{"compound": "ZrMoSi", "space_group": "Pnma", "system": "(010) surface, 5.2 Å film", "method": "vdW-DF-C09", "electronic DOS in a window of about ±0.2 eV centered on the Fermi energy [states/eV per atom]": 0.998}
{"compound": "C2H14F2Fe2N2O10S2", "space_group": "P-1", "method": "r2SCAN+U+rVV10", "V_zz at the S nucleus [×10²¹ V/m²]": 1.40, "quadrupole asymmetry parameter for sulfur": 0.49, "S quadrupolar coupling magnitude [MHz]": 2.35, "highest nuclear quadrupole resonance frequency of sulfur [MHz]": 1.22, "V_zz at the F nucleus [×10²¹ V/m²]": 6.82, "quadrupole asymmetry parameter for fluorine": 0.41}